1. YAgSn in F-43m: OFR2 conventional cell volume (Z = 4) 294.0 Å³
2. RbCoTe2 in P-3m1: r2SCAN meta-GGA conventional cell volume (4 atoms) 111.2 Å³
3. BaMg2N2 in P-3m1: DFT-LDA conventional cell volume 76.87 Å³, number of formula units Z 1
4. Zn4SeS3Br4 in P1: r2SCAN+D3(BJ) conventional cell volume 289.7 Å³, number of formula units Z 1, volume per atom 24.14 Å³